r2SCAN run on KAl2NbO6 (R3) finished: cell volume (hexagonal axes) = 316.1 Å³, number of formula units Z = 3
r2SCAN run on Sc2KRbSb2O (I4mm) finished: cell volume = 383.0 Å³, number of atoms in the cell = 14
SevenNet-0 (machine-learned potential) run on MgSnGeSiN4 (P1) finished: unit cell volume (Z = 2) = 207.6 Å³
r2SCAN run on NbTa3Ba5O15 (P3m1) finished: conventional cell volume = 345.9 Å³, number of atoms in the cell = 24
r2SCAN run on IrGd2Ge (Amm2) finished: unit cell volume = 181.8 Å³, number of formula units Z = 2, volume per atom = 22.73 Å³
PBE run on cryolite-type LuNa3F6 finished: cell volume V (Z = 2) = 295.7 Å³, volume per atom = 14.78 Å³
TM run on Hg2Pb2STe3 (P3m1) finished: cell volume = 291.6 Å³, number of atoms in the cell = 8, volume per atom = 36.45 Å³
PET-OMat-S (machine-learned potential) run on Pb5Se4Te (P63/mmc) finished: cell volume = 765.9 Å³, number of formula units Z = 2, volume per atom = 38.30 Å³